With r2SCAN, we obtain for AlIn2GaPSb3 [Pm] a mean interatomic distance between indium and its 4 nearest neighbouring atoms of 2.744 angstrom and a mean interatomic distance between aluminum and its 4 nearest neighbouring atoms of 2.633 angstrom.